Mo$_{2}$O$_{3}$ (dimolybdenum trioxide) (space group #60), temperature: 300 by Boltzmann equation in the hybrid HSE06 (remark: without scattering by spins) => mean lattice thermal conductivity at 300 K by the Boltzmann equation in HSE06 11.12 W/(m K), lattice thermal conductivity in its worst direction at 300 K by the Boltzmann equation in HSE06 10.70 W/(m K), ratio of the best direction's lattice thermal conductivity to the worst's at 300 K by the Boltzmann equation in HSE06 1.11
LiTaO$_{2}$ (space group #194), temperature: 300, grain: 20 by Boltzmann equation in the hybrid HSE06 => mean lattice thermal conductivity at 300 K by the Boltzmann equation in HSE06 23.35 W/(m K), lattice thermal conductivity in its worst direction at 300 K by the Boltzmann equation in HSE06 5.94 W/(m K), ratio of the best direction's lattice thermal conductivity to the worst's at 300 K by the Boltzmann equation in HSE06 5.39, mean width of the phonons, as a share of their frequency, at 300 K by the Boltzmann equation in HSE06 2.04 %, share of the lattice thermal conductivity that is tunnelling between modes at 300 K by the Boltzmann equation in HSE06 0.52 %, mean lattice thermal conductivity in HSE06 at 300 K in grains of 20 nm 8.8 W/(m K)
Mg$_{2}$HgCdSe$_{4}$ (space group #121), temperature: 300 by Boltzmann equation in the hybrid HSE06 => mean lattice thermal conductivity at 300 K by the Boltzmann equation in HSE06 2.84 W/(m K), lattice thermal conductivity in its worst direction at 300 K by the Boltzmann equation in HSE06 2.06 W/(m K), ratio of the best direction's lattice thermal conductivity to the worst's at 300 K by the Boltzmann equation in HSE06 1.57, mean width of the phonons, as a share of their frequency, at 300 K by the Boltzmann equation in HSE06 1.89 %, share of the lattice thermal conductivity that is tunnelling between modes at 300 K by the Boltzmann equation in HSE06 3.24 %
Gd$_{3}$CdAlS$_{7}$ (space group #173), temperature: 300 by Boltzmann equation in the hybrid HSE06 (remark: without scattering by spins) => mean lattice thermal conductivity at 300 K by the Boltzmann equation in HSE06 1.41 W/(m K), lattice thermal conductivity in its worst direction at 300 K by the Boltzmann equation in HSE06 1.22 W/(m K), ratio of the best direction's lattice thermal conductivity to the worst's at 300 K by the Boltzmann equation in HSE06 1.47
CuGeAsS (space group #160), temperature: 300 by Boltzmann equation in the hybrid HSE06 => mean lattice thermal conductivity at 300 K by the Boltzmann equation in HSE06 11.78 W/(m K), lattice thermal conductivity in its worst direction at 300 K by the Boltzmann equation in HSE06 9.37 W/(m K), ratio of the best direction's lattice thermal conductivity to the worst's at 300 K by the Boltzmann equation in HSE06 1.39, mean width of the phonons, as a share of their frequency, at 300 K by the Boltzmann equation in HSE06 1.42 %, share of the lattice thermal conductivity that is tunnelling between modes at 300 K by the Boltzmann equation in HSE06 0.75 %
Al$_{7}$Sn$_{2}$GeSiSb$_{7}$ (space group #156), temperature: 300 by Boltzmann equation in the hybrid HSE06 => mean lattice thermal conductivity at 300 K by the Boltzmann equation in HSE06 39.59 W/(m K), lattice thermal conductivity in its worst direction at 300 K by the Boltzmann equation in HSE06 30.65 W/(m K), ratio of the best direction's lattice thermal conductivity to the worst's at 300 K by the Boltzmann equation in HSE06 1.44, mean width of the phonons, as a share of their frequency, at 300 K by the Boltzmann equation in HSE06 0.21 %
Gd$_{3}$CuO$_{6}$ (space group #2), temperature: 300 by Boltzmann equation in the hybrid HSE06 (remark: without scattering by spins) => mean lattice thermal conductivity at 300 K by the Boltzmann equation in HSE06 3.68 W/(m K), lattice thermal conductivity in its worst direction at 300 K by the Boltzmann equation in HSE06 3.09 W/(m K), ratio of the best direction's lattice thermal conductivity to the worst's at 300 K by the Boltzmann equation in HSE06 1.32